Computed values

## Sr4PdIn3 intermetallic (Pmm2, orthorhombic)
r2SCAN results
g(EF): 0.54 per eV per atom

## AgZnAl6 intermetallic (Amm2, orthorhombic)
r2SCAN results
bulk modulus: 92 GPa